Calculated properties

According to r2SCAN, a neutral Ge-site vacancy (V_Ge) in Hf5Ge3 [P6_3/mcm] (Ge-rich regime) has a ΔE_f without atomic relaxation of 4.27 eV.
According to r2SCAN, a neutral Pd-site vacancy (V_Pd) in Heusler Pd2ZrIn (Pd-rich regime) has a ΔE_f without atomic relaxation of 1.50 eV and a change in total magnetic moment of 0.0 μB.
According to r2SCAN, a neutral Ba-site vacancy (V_Ba) in Ba7Ir12B12 [R-3m] (Wyckoff position 3a at (0, 0, 0), Ba-rich limit) has a ΔE_f without atomic relaxation of 2.46 eV.
According to r2SCAN, a neutral Si-site vacancy (V_Si) in Ca3SiO [Imma] (Si-rich regime) has a ΔE_f without atomic relaxation of 3.49 eV and a change in total magnetic moment of 0.0 μB.